Simulation summary

According to r²SCAN, Mg2Rh5AlSi2 (P4/mbm) has a worst-axis resistivity scaling figure of merit ρ0 × λ of 52.7 ×10⁻¹⁶ Ω m².